Computed values

ZnCd7S8 (space group Cm) | Stillinger-Weber (force field) | volume of the conventional unit cell 773.0 Å³ | number of atoms in the cell 32
HgPbSTe (space group R3m) | DFT-PBEsol | cell volume (hexagonal axes) 372.9 Å³ | number of atoms in the cell 12